Simulation summary

According to r²SCAN, the Y-Ga pair (YAl–GaAl) in aluminum nitride has a transition level above valence band (+1/0) of -0.22 eV.

At the DD-RSH-CAM level, Al on Zr's site in Zr2SeS3 in C2/m (site 4i at 0.25 0 0.12) (remark: further charges may be stable) shows a transition level above valence band (0/-1) of 0.28 eV and a transition level below conduction band (0/-1) of 1.22 eV.

At the HSE06 level, O vacancy in bixbyite In2O3 in Ia-3 (remark: further charges may be stable) shows a transition level above valence band (+2/+1) of 2.45 eV and a transition level below conduction band (+2/+1) of 0.14 eV.

According to HSE06, interstitial O in CaB4O7 in Pmn21 has a transition level above valence band (+1/0) of 1.29 eV, a transition level below conduction band (+1/0) of 7.30 eV, a transition level above valence band (0/-1) of 4.28 eV, a transition level below conduction band (0/-1) of 4.30 eV, a transition level above valence band (-1/-2) of 4.37 eV and a transition level below conduction band (-1/-2) of 4.22 eV.

At the r²SCAN level, the B-B pair (BSi–BSi) in β-silicon nitride (remark: the host may rearrange around B_Si–B_Si(0)) shows a transition level above valence band (0/-1) of 0.73 eV.

At the r2SCAN+rVV10 with HSE06 band edges level, a Tb-on-K substitution (TbK) in CsKS₃Zr in #15 (remark: further charges may be stable; 4f levels left out) shows a transition level above valence band (+2/+1) of 1.96 eV and a transition level below conduction band (+2/+1) of 1.04 eV.

According to r²SCAN, the vacancy-W pair (VZn–WIn) in IGZO in #10 (an ordered alloy) has a transition level above valence band (+2/+1) of -0.23 eV and a transition level above valence band (+1/0) of 1.97 eV.

According to DD-RSH-CAM, interstitial Cu in monoclinic ZrO2 in P21/c (remark: further charges may be stable) has a transition level above valence band (+3/+2) of 0.69 eV, a transition level below conduction band (+3/+2) of 5.59 eV, a transition level above valence band (+2/+1) of 3.85 eV, a transition level below conduction band (+2/+1) of 2.42 eV, a transition level above valence band (+1/-1) of 5.37 eV and a transition level below conduction band (+1/-1) of 0.91 eV.

At the r2SCAN with HSE06 band edges level, O vacancy in Mg3Al2Si3O12 in Ia-3d (remark: further charges may be stable) shows a transition level above valence band (+2/0) of 3.88 eV and a transition level below conduction band (+2/0) of 3.17 eV.

At the HSE06 level, interstitial N (Nᵢ) in BaHfN₂ in #129 (remark: further charges may be stable) shows a transition level above valence band (+1/0) of 1.13 eV, a transition level below conduction band (+1/0) of 1.16 eV, a transition level above valence band (0/-1) of 1.35 eV and a transition level below conduction band (0/-1) of 0.94 eV.

At the r2SCAN+rVV10 with HSE06 band edges level, interstitial Br (Brᵢ) in CsNiCl3-type cesium cadmium bromide shows a transition level above valence band (+1/0) of 1.29 eV, a transition level below conduction band (+1/0) of 2.83 eV, a transition level above valence band (0/-1) of 1.83 eV and a transition level below conduction band (0/-1) of 2.29 eV.

According to DD-RSH-CAM, a Mg-on-Al substitution (MgAl) in AlGa₃P₄ in #215 has a transition level above valence band (0/-1) of 0.08 eV and a transition level below conduction band (0/-1) of 2.30 eV.

According to HSE06, a Se antisite on the Zn site (SeZn) in CdSe₂Zn in #122 (remark: further charges may be stable) has a transition level above valence band (+2/+1) of 0.22 eV, a transition level below conduction band (+2/+1) of 1.68 eV, a transition level above valence band (+1/0) of 0.53 eV, a transition level below conduction band (+1/0) of 1.37 eV, a transition level above valence band (0/-2) of 1.84 eV and a transition level below conduction band (0/-2) of 0.06 eV.

According to r2SCAN with HSE06 band edges, the Zn vacancy (VZn) in BeSe₄Zn₃ in #121 (site 2a at 0 0 0) has a transition level above valence band (-1/-2) of 1.11 eV and a transition level below conduction band (-1/-2) of 1.87 eV.

According to r2SCAN+rVV10 with HSE06 band edges, interstitial O in Hg2GeO4 in Fddd (remark: further charges may be stable) has a transition level above valence band (+2/+1) of 0.36 eV, a transition level below conduction band (+2/+1) of 1.93 eV, a transition level above valence band (+1/0) of 0.84 eV, a transition level below conduction band (+1/0) of 1.45 eV, a transition level above valence band (0/-2) of 1.85 eV and a transition level below conduction band (0/-2) of 0.43 eV.

According to HSE06, a La-on-Th substitution (LaTh) in dithorium oxide phosphate in #64 has a transition level above valence band (0/-1) of 1.47 eV and a transition level below conduction band (0/-1) of 5.48 eV.

At the HSE06 level, N on O's site in Y4Hf3O12 in P-1 (site 2i at 0.48 0.12 0.41) shows a transition level above valence band (+3/+2) of 0.93 eV, a transition level below conduction band (+3/+2) of 5.18 eV, a transition level above valence band (0/-1) of 2.21 eV and a transition level below conduction band (0/-1) of 3.91 eV.

According to r2SCAN with HSE06 band edges, Pb on Bi's site in Bi3InMo2O12 in C2/c (site 4e at 0 0.16 0.25) has a transition level above valence band (0/-1) of 0.94 eV and a transition level below conduction band (0/-1) of 3.02 eV.

According to HSE06, Ce on Si's site in amorphous Na2Si2O5 (mean over sites) (remark: this method failed its lab check; a learned potential made the glass; HSE06 spreads holes too much in silica) has a transition level above valence band (0/-1) of 3.15 eV and a transition level below conduction band (0/-1) of 2.10 eV.

At the r²SCAN level, a C interstitial defect (Cᵢ) in a-La₁₈.₁₈Si₁₈.₁₈O₆₃.₆₄ (at.%) (mean over sites) (remark: the same calculation in HSE06 failed its lab check; a learned potential made the glass) shows a transition level above valence band (-2/-3) of 3.80 eV, a transition level above valence band (-3/-4) of 3.23 eV, a transition level above valence band (+4/+2) of 1.52 eV, a transition level above valence band (+2/0) of 2.73 eV, a transition level above valence band (+1/-1) of 2.67 eV and a transition level above valence band (0/-2) of 2.89 eV.

According to HSE06, Eu on Al's site in amorphous Al2O3 (mean over sites) (remark: this method failed its lab check; a learned potential made the glass; the carrier often lies away from the defect) has a transition level above valence band (+1/0) of 0.73 eV and a transition level below conduction band (+1/0) of 4.73 eV.

According to HSE06, a F-on-Se substitution (FSe) in SSc₂Se₂ in #12 has a transition level above valence band (+1/0) of 1.52 eV and a transition level below conduction band (+1/0) of 0.01 eV.

At the r2SCAN with HSE06 band edges level, the Zn vacancy (VZn) in N₂Sr₂Zn in #139 shows a transition level above valence band (+3/+2) of 0.24 eV, a transition level below conduction band (+3/+2) of 1.43 eV, a transition level above valence band (+2/+1) of 0.91 eV and a transition level below conduction band (+2/+1) of 0.77 eV.

According to HSE06, the N vacancy (VN) in C₆H₃N₂SBr in #2 (site 2i at 0.31 0.73 0.94) has a transition level above valence band (0/-1) of 2.66 eV and a transition level below conduction band (0/-1) of 0.58 eV.

At the HSE06 level, Si on B's site in PrBO3 in Pnma (remark: further charges may be stable; 4f levels left out) shows a transition level above valence band (+1/-1) of 3.76 eV and a transition level below conduction band (+1/-1) of 2.59 eV.

According to r²SCAN, N on O's site in amorphous TeO2 (mean over sites) (remark: the same calculation in HSE06 failed its lab check; a learned potential made the glass) has a transition level above valence band (+1/0) of 1.44 eV, a transition level above valence band (0/-1) of 0.64 eV and a transition level above valence band (+1/-1) of 1.04 eV.

According to HSE06, interstitial S (Sᵢ) in Hf₂N₂S in #71 (remark: further charges may be stable) has a transition level above valence band (0/-2) of 2.08 eV and a transition level below conduction band (0/-2) of 1.12 eV.

According to DD-RSH-CAM, the Te vacancy (VTe) in ditellurium pentoxide in #4 (remark: further charges may be stable) has a transition level above valence band (+2/+1) of 2.44 eV, a transition level below conduction band (+2/+1) of 1.83 eV, a transition level above valence band (+1/0) of 2.59 eV, a transition level below conduction band (+1/0) of 1.68 eV, a transition level above valence band (0/-1) of 2.66 eV and a transition level below conduction band (0/-1) of 1.62 eV.

At the r2SCAN with HSE06 band edges level, the Ga vacancy (VGa) in Ga₄O₈Si in #12 (site 4i at 0.46 0 0.28) shows a transition level above valence band (-2/-3) of 2.89 eV and a transition level below conduction band (-2/-3) of 1.70 eV.

At the HSE06 level, an Al-on-Hf substitution (AlHf) in beta-hafnium molybdate shows a transition level above valence band (+3/+2) of 0.43 eV, a transition level below conduction band (+3/+2) of 3.95 eV, a transition level above valence band (+2/+1) of 1.06 eV, a transition level below conduction band (+2/+1) of 3.32 eV, a transition level above valence band (+1/-1) of 1.54 eV and a transition level below conduction band (+1/-1) of 2.84 eV.

At the r2SCAN with HSE06 band edges level, Al vacancy in LiAlSi2O6 in C2/c shows a transition level above valence band (-2/-3) of 3.62 eV and a transition level below conduction band (-2/-3) of 3.93 eV.

At the DD-RSH-CAM level, a P-on-S substitution (PS) in magnesium sulfide in #216 (remark: further charges may be stable) shows a transition level above valence band (+3/+1) of 1.58 eV, a transition level below conduction band (+3/+1) of 4.02 eV, a transition level above valence band (+1/0) of 1.99 eV, a transition level below conduction band (+1/0) of 3.61 eV, a transition level above valence band (0/-1) of 2.84 eV and a transition level below conduction band (0/-1) of 2.76 eV.